DFT results

## Ag2ZnSiS2Te2 (space group C2)
B3LYP results
elastic Debye temperature: 214.1 K